DFT results

CuBS₂(110) (I-42d)/CuAlTe₂(103) (I-42d) heterojunction / r2SCAN+rVV10 with HSE06 band edges / valence band offset of the film with respect to the substrate: -0.400 eV / conduction band offset of the film with respect to the substrate: 0.226 eV
Ag₂PtBa₈ in C2/m, No. 12 / DFT-r2SCAN / occupation n_5p per Ba atom: 6.0 / Ba 5p-band center vs. EF (occupied states): -14.64 eV / occupation n_5d per Pt atom: 9.5 / Pt 5d-band center vs. EF (occupied states): -3.22 eV / occupation n_4d per Ag atom: 9.9 / Ag 4d-band center vs. EF (occupied states): -5.03 eV